NiP₂W (space group P6₃/mmc, #194); r²SCAN; elastic stiffness constant C33: 378.1 GPa; elastic stiffness constant C44: 151.6 GPa; Voigt-Reuss-Hill Poisson ratio ν_VRH: 0.250; polycrystalline longitudinal sound velocity: 6.254 km s⁻¹; vt (polycrystal): 3.610 km s⁻¹; ΘD (elastic): 502.0 K
CuF₆FrSc (space group Imma, #74); r²SCAN; magnitude of the Cu spin magnetic moment with spin-orbit coupling: 0.77 μB
Au₂I₄NaTl (space group I222, #23); HSE06; cell volume per atom: 39.9 Å^3/atom
BaGa₃Sn (space group I4mm, #107); r²SCAN; unscreened Drude plasma frequency ħω_p: 4.80 eV; lowest unscreened intraband plasma energy over electric-field directions: 1.98 eV; lowest bulk plasmon energy: 11.86 eV; solar absorptance of an opaque sample: 38 %; VLT (10 nm film): 16 %; width of the hyperbolic frequency range: 0.00 eV
O₃SY₃ (space group R3̄, #148); r2SCAN shifted to the HSE06 gap; calculated energy difference ΔE (absorption onset minus band gap): 0.44 eV; direct optical absorption onset E_onset at 10 μm⁻¹: 1.99 eV; direct optical absorption coefficient α at λ = 589 nm: 22 per μm; ideal solar cell efficiency for a 0.5 μm thick absorber with direct absorption only: 18.5 %
CN₄SiSr₂ (space group C2/m, #12), -2.4% (001) biaxial strain; MACE-MPA-0 (machine-learned potential); ΔE vs. the undeformed cell: 4.109 meV/atom; average in-plane normal stress (+ tensile, − compressive): -1.508 GPa
MgPd₃Zr₂ (space group P3̄m1, #164); r²SCAN; calculated energy band gap: 0.00 eV
R-3m LiPb(01-12) on Fm-3m Pb(110); r2SCAN+rVV10; separation work: 0.899 J/m^2; shortest distance across the interface: 3.08 Å; Φ(LiPb) − Φ(Pb): -0.0503 eV